Calculated properties

compound  system  theory  electronic permittivity with the gap widened to HSE06's  static permittivity with the gap widened to HSE06's
2H-tungsten disulfide  carriers: both  PBEsol, with the gap widened to HSE06's  10.1  10.1